Simulation summary

Ti3Nb2Rh (space group Cmmm) by DFT-r2SCAN → width of the hyperbolic region 0.00 eV, avg. Im ε_inter for λ from 800 to 2500 nm 56
Ag1 Pd9 Ti2 (space group No. 123) by DFT-r2SCAN → width of the hyperbolic region 0.00 eV, avg. Im ε_inter for λ from 800 to 2500 nm 34
La2 Ni1 Zn1 (space group No. 11) by DFT-r2SCAN → width of the hyperbolic region 0.00 eV, avg. Im ε_inter for λ from 800 to 2500 nm 45
Au4 Ca1 Y1 Zn2 (space group No. 123) by DFT-r2SCAN → width of the hyperbolic region 0.00 eV, avg. Im ε_inter for λ from 800 to 2500 nm 42
Ba2 Pd4 Sn3 Zn1 (space group No. 115) by DFT-r2SCAN → width of the hyperbolic region 0.00 eV, avg. Im ε_inter for λ from 800 to 2500 nm 35
Cu2 Ni1 Zn1 (space group No. 119) by DFT-r2SCAN → width of the hyperbolic region 0.00 eV, avg. Im ε_inter for λ from 800 to 2500 nm 23
C1 Hf1 Sb1 Ti1 (space group No. 164) by DFT-r2SCAN → width of the hyperbolic region 0.00 eV, avg. Im ε_inter for λ from 800 to 2500 nm 33
In2 Pd1 Rh3 Y2 (space group No. 156) by DFT-r2SCAN → width of the hyperbolic region 0.00 eV, avg. Im ε_inter for λ from 800 to 2500 nm 41
In3 Ir2 Y3 (space group No. 189) by DFT-r2SCAN → width of the hyperbolic region 0.00 eV, avg. Im ε_inter for λ from 800 to 2500 nm 53
Fe2 Ga1 Ni1 (space group No. 139) by DFT-r2SCAN → width of the hyperbolic region 0.00 eV, avg. Im ε_inter for λ from 800 to 2500 nm 28
Ag3 Sr2 Zn5 (space group No. 72) by DFT-r2SCAN → width of the hyperbolic region 0.00 eV, avg. Im ε_inter for λ from 800 to 2500 nm 48
Ga8 Ni3 Pt2 (space group No. 65) by DFT-r2SCAN → width of the hyperbolic region 0.00 eV, avg. Im ε_inter for λ from 800 to 2500 nm 40
Al1 Ca1 Ga1 Pt2 (space group No. 119) by DFT-r2SCAN → width of the hyperbolic region 0.00 eV, avg. Im ε_inter for λ from 800 to 2500 nm 35
Ba2 Ga4 Ge1 Zn3 (space group No. 115) by DFT-r2SCAN → width of the hyperbolic region 0.00 eV, avg. Im ε_inter for λ from 800 to 2500 nm 36
Al2 Au3 Cu3 (space group No. 71) by DFT-r2SCAN → width of the hyperbolic region 0.00 eV, avg. Im ε_inter for λ from 800 to 2500 nm 33
Ca6InGa (space group I4/mmm) by DFT-r2SCAN → width of the hyperbolic region 0.00 eV, avg. Im ε_inter for λ from 800 to 2500 nm 32